DFT results

We ran DFT (PBE) on orthorhombic beryllium diboride (BeB$_{2}$) (space group Cmcm, no. 63) and found that its net moment is 0.00 μB per atom.
When tetragonal Li$_{2}$MgGeSe$_{4}$ (space group I-4, no. 82) is calculated with DFT (r2SCAN), the net moment is 0.00 μB per atom.
When Li2SbTe5 (space group P4/mmm) is calculated with DFT (PBEsol), the net moment is 0.00 μB per atom.
When cubic manganese cobalt silicide (Mn$_{5}$Co$_{7}$Si$_{4}$) (space group P-43m, no. 215) is calculated with DFT (PBE), the net moment is 1.12 μB per atom.
We ran DFT (r2SCAN) on tetragonal CuThNSe (space group P4/nmm, no. 129) and found that its net moment is 0.00 μB per atom.
We ran DFT (r2SCAN) on tetragonal intermetallic La$_{2}$InSn$_{2}$ (space group P4/mbm, no. 127) and found that its net moment is 0.00 μB per atom.
We ran hybrid DFT (HSE06) on orthorhombic europium copper scandium telluride (EuCuScTe$_{3}$) (space group Cmcm, no. 63) and found that its net moment is 1.17 μB per atom.
When Ag2CoCl6 (space group P-1) is calculated with r2SCAN+U (remark: the magnetic order is undecided), the net moment is 0.56 μB per atom.
We ran r2SCAN+rVV10 on tetragonal tantalum rhenium technetium antimonide (TaReTcSb) (space group P4/nmm, no. 129) and found that its net moment is 0.00 μB per atom.
When trigonal KIrTe$_{2}$S$_{6}$ (space group P-3, no. 147) is calculated with DFT (r2SCAN), the net moment is 0.00 μB per atom.
When triclinic aluminum chromium oxide (Al$_{5}$Cr$_{3}$O$_{12}$) (space group P1, no. 1) is calculated with r2SCAN+U, the net moment is 0.45 μB per atom.
When rhombohedral rubidium chromium selenide (RbCrSe$_{2}$) (space group R3m, no. 160) is calculated with DFT (r2SCAN), the net moment is 0.75 μB per atom.